Calculated properties

Task: estimate the r2SCAN result for Na5SiP3 (P21/c, no. 14).
Answer: bulk over shear modulus 1.77, longitudinal sound speed 5.30 km/s, transverse sound speed 3.01 km/s, mean sound speed 3.34 km/s, Debye temperature 362 K and minimum lattice thermal conductivity 0.83 W/(m K)

Q: What does r2SCAN give for Ni2Ir (Cmcm, no. 63)?
A: The largest atomic moment is 0.82 μB, the magnetisation is 0.66 T, the size of the spin polarisation at Fermi level is 40 % and the lead of parallel spins over the best other order is 5 meV per magnetic atom.

Task: estimate the MS-PBEl result for the (010) face of MgCdHgS3 (Imm2, no. 44) (8.2 Å slab).
Answer: surface ionization energy 5.81 eV

Task: estimate the r2SCAN+rVV10 result for the (110) face of CdBeS2 (Pna21, no. 33).
Answer: surface energy 0.63 J/m2

Q: What does HSE06 give for S on O's site next to interstitial O in α-quartz SiO2 (P3221)?
A: The metastable transition level above valence band (0/-1) is 5.49 eV, the metastable transition level below conduction band (0/-1) is 2.29 eV, the metastable transition level above valence band (-1/-2) is 4.98 eV and the metastable transition level below conduction band (-1/-2) is 2.80 eV.

Q: What does r2SCAN give for SrPtSeO6 (P312, no. 149)?
A: The electron mass (in the ab plane) is 1.5 m_e and the electron mass (along c) is 9.7 m_e.

Q: What does r2SCAN give for LaIr2SnSb (P4/nmm, no. 129)?
A: The elastic constant (C11) is 195 GPa, the elastic constant (C12) is 90.4 GPa, the elastic constant (C13) is 129 GPa, the elastic constant (C33) is 209 GPa, the elastic constant (C44) is 48.8 GPa and the elastic constant (C66) is 42.7 GPa.

Task: estimate the r2SCAN result for manganese borohydride (I41/acd, no. 142).
Answer: mean Bader basin volume (Mn) 11.8 Å³, mean Bader basin volume (B) 3.6 Å³ and mean Bader basin volume (H) 8.6 Å³

Task: estimate the r2SCAN result for DyHg3 (P63/mmc, no. 194).
Answer: interband ε2 (0.5 eV) 105, interband ε2 (0.75 eV) 63, interband ε2 (1 eV) 49, interband ε2 (1.25 eV) 34, interband ε2 (1.5 eV) 26 and interband ε2 (2 eV) 13

Q: What does r2SCAN give for LaFeAl3 (Pm-3m, no. 221)?
A: The largest spin moment within a sphere is 1.08 μB.

Q: What does r2SCAN+rVV10 give for titanium trisulfide (P21/m, no. 11)?
A: The barrier to sliding is 2.63 meV/Å² and the barrier to sliding, at the harder gap if there are two is 2.63 meV/Å².

Q: What does r2SCAN give for Y2ZnO4 (C2/m)?
A: The vibrational free energy (50 K) is 58 meV/atom, the vibrational free energy (100 K) is 56 meV/atom, the vibrational free energy (200 K) is 46 meV/atom, the vibrational free energy (298 K) is 27 meV/atom, the vibrational free energy (600 K) is -68 meV/atom and the vibrational free energy (1000 K) is -250 meV/atom.

Q: What does r2SCAN+rVV10 give for KLiZrTe3 (P21/m)?
A: The mean Bader charge (K) is 0.81 e, the mean Bader charge (Li) is 0.86 e, the mean Bader charge (Zr) is 1.84 e and the mean Bader charge (Te) is -1.17 e.

Task: estimate the r2SCAN result for β-sodium borohydride (P42/nmc, no. 137).
Answer: elastic constant (C11) 44.2 GPa, elastic constant (C12) 7.7 GPa, elastic constant (C13) 12.0 GPa, elastic constant (C33) 49.2 GPa, elastic constant (C44) 9.9 GPa and elastic constant (C66) 8.9 GPa

Q: What does LDA give for Pd5SnPb (P4/mmm, no. 123) (+1% strain applied along the [001] axis)?
A: The theoretical band gap is 0.00 eV.

In experiments on unstrained Sn2S3 (Pnma), the band gap is 1.09 eV.
Q: What does r2SCAN+rVV10 give for ottemannite tin sesquisulfide (-0.5% (001) biaxial strain)?
A: The theoretical band gap is 0.80 eV.